DFT results

At the r2SCAN meta-GGA level, tetragonal HfCo2Pd (P4/mmm, No. 123) shows an E_form of -0.31 eV per atom.
At the r2SCAN0, of the electrons alone, at long wavelengths level, Ba3In4O9 (R32) shows a Δn of 0.039 and a refractive index of 1.954.
According to r2SCAN+rVV10, TlLaW2O8 (C2/c) has an average volume per atom of 14.2 Å³/atom.
According to r2SCAN+SOC, orthorhombic MnIn2TeO8 (Cmmm, No. 65) has a magnetocrystalline anisotropy constant of 0.16 MJ/m³ and a magnetic anisotropy energy (MAE) of 0.14 meV per magnetic atom.
According to r2SCAN+rVV10, triclinic PtTeBr2 (P-1, No. 2) has a modulus of elasticity in shear of 14.1 GPa, a Young's modulus of 35.8 GPa, a negative ratio of transverse to axial strain of 0.27, a crystal density of 7.47 g/cm3, a K of 20.7 GPa and a universal anisotropy index A^U of 3.4.
According to HSE06+SOC, conduction-band electrons in hexagonal CaAs (P-62m, No. 189) has a Seebeck coefficient at 300 K and a carrier concentration of 1e+18 cm⁻³ of -436 μV K⁻¹, a Seebeck coefficient at 300 K and a carrier concentration of 1e+19 cm⁻³ of -248 μV K⁻¹, a Seebeck coefficient at 300 K and a carrier concentration of 1e+20 cm⁻³ of -104 μV K⁻¹ and a Seebeck coefficient at 300 K and a carrier concentration of 1e+21 cm⁻³ of -37 μV K⁻¹.
At the r2SCAN+rVV10 level, Pm-3m ScPt(110) on Fm-3m TiN(100) shows a work of interfacial separation of 1.72 J/m², a smallest cross-interface atomic separation of 2.25 Å and a Φ(ScPt) − Φ(TiN) of 0.859 eV.
At the r2SCAN meta-GGA level, orthorhombic Ta3NbRh4In2 (Amm2, No. 38) shows a lowest optical-branch frequency at the BZ center (negative for an imaginary mode) of 56.71 cm-1.
According to r2SCAN+rVV10, P4/nmm ZrSiS(001) on Pm-3m SrZrO3(110) (remark: this method failed a lab check: work of separation) has a work of interfacial separation of 0.84 J/m².
At the Boltzmann equation in r2SCAN+rVV10, with S's mass set to 79 level, Cu2HgSiTe2S2 (C2) (temperature: 300, mass of: S, mass: 79.0) shows an average lattice thermal conductivity at 300 K (BTE, r2SCAN) with the atomic mass of one element changed of 1.39 W/m-K, a largest principal value of the r2SCAN BTE lattice thermal conductivity tensor at 300 K with the mass of one element artificially altered of 1.64 W/m-K, a lattice thermal conductivity along the least conductive direction at 300 K (BTE, r2SCAN, one element's atomic mass modified) of 1.11 W/m-K, a κ_lat anisotropy ratio (max/min) at 300 K from the r2SCAN phonon BTE with mass substitution on a single element of 1.48, a mean phonon thermal conductivity of the isotopically pure crystal at 300 K from the Boltzmann transport equation in r2SCAN, with the mass of one element altered of 1.40 W/m-K and a r²SCAN BTE mode-averaged phonon linewidth normalized by frequency at 300 K with mass substitution on one element of 3.22 %.
At the HSE06 hybrid DFT level, rhombohedral SnS2 (R-3m, No. 166) shows an electronic part of the relative permittivity (εel) of 6.44, a refractive index of 2.54, a Δn of 0.491, a reflectance in the transparent region below the gap of 0.189 and a high-frequency polarizability α∞ of 10.7 Å³ per formula unit. Experimentally, SnS2 (CdI2 type, P-3m1) has a size of the birefringence of 0.69 (single crystal, at 690 nm). Experimentally, SnS2 (P-3m1) has an electronic permittivity of 7.6 (in the basal plane, infrared reflectivity) and a refractive index of 2.16 (at 589 nm, least principal value).
At the r2SCAN meta-GGA level, trigonal NbV3C2As2 (P3m1, No. 156) shows a Nb 4d projected DOS at the Fermi level (states/eV per Nb atom) of 0.62, a V 3d projected DOS at the Fermi level (states/eV per V atom) of 0.96, a C 2p projected DOS at the Fermi level (states/eV per C atom) of 0.071, an As 4s projected DOS at the Fermi level (states/eV per As atom) of 0.017 and an As 4p projected DOS at the Fermi level (states/eV per As atom) of 0.15.